Calculated properties

| Crystal | Symmetry | Functional | Static permittivity |
|---|---|---|---|
| monoclinic La$_2$Bi$_2$O$_4$SeS | No. 6 | PBEsol | 27.4 |